r²SCAN+rVV10 run on tetragonal CuGaSe₂(103)/tetragonal AgAlS₂(103) finished: interfacial separation energy per unit area = 1.67 J/m², minimum distance across the interface = 2.30 Å, interface dipole Δ = -0.66 eV